| Formula | Space group | Method | Remark | Result |
|---|---|---|---|---|
| Cd2LaTaN4 | I-4m2 | GGA-PBEsol | - | unit cell volume 223.2 Å³; number of formula units Z 2 |
| Mg2ScNbO6 | Pmm2 | SevenNet-0 (machine-learned potential) | - | conventional cell volume (Z = 1) 141.8 Å³ |
| Co1 Cr1 Li2 O4 | R-3m, #166 | r2SCAN+U | - | cell volume (hexagonal axes) 201.6 Å³; number of formula units Z 3 |
| marcasite FeS2 | Pnnm, #58 | r²SCAN | - | unit cell volume 80.88 Å³; number of formula units Z 2 |
| Al5 Co1 Ni2 Pt2 | C2/m, #12 | GGA-PBEsol | - | unit-cell volume (Z = 2) 255.0 Å³ |
| Fe5 Pt1 | R-3m, #166 | r²SCAN | not the ground state | volume of the unit cell (hexagonal axes) 275.3 Å³; number of formula units Z 3 |
| B1 Ni2 | I4/mcm, #140 | GGA-PBEsol | - | unit cell volume (12 atoms) 101.9 Å³ |
| zinc-blende GaP | F-43m | GGA-PBE | - | cell volume V 166.9 Å³; number of atoms in the cell 8; volume per atom 20.86 Å³ |
| Mo1 Sn2 | P6222, #180 | AM05 | - | unit cell volume 171.4 Å³; number of formula units Z 3 |
| Al32 C1 Ge15 S16 | P-4, #81 | r2SCANh | - | volume of the unit cell (Z = 1) 1364 Å³ |
| Ag8 Cd1 Li4 Mg2 Zn1 | P2/m, #10 | SevenNet-0 (machine-learned potential) | - | conventional cell volume 276.9 Å³; number of formula units Z 1 |
| C9H14ClNO4S2 | P-1, #2 | r2SCAN+rVV10 | - | cell volume 592.1 Å³; number of atoms in the cell 62 |
| Co2NiSi2 | P3m1 | PET-OMat-S (machine-learned potential) | - | conventional cell volume 127.4 Å³; number of atoms in the cell 10 |
| Hg1 O2 Sr1 | R-3m, #166 | r²SCAN | - | cell volume (hexagonal axes) 242.9 Å³; number of atoms in the cell 12 |
| Ag1 Mg3 | P63/mmc, #194 | SevenNet-l3i5 (machine-learned potential) | - | cell volume V (Z = 2) 163.2 Å³ |
| EuPd2(SO4)4 | C2/m | r²SCAN | - | cell volume V (Z = 2) 651.8 Å³ |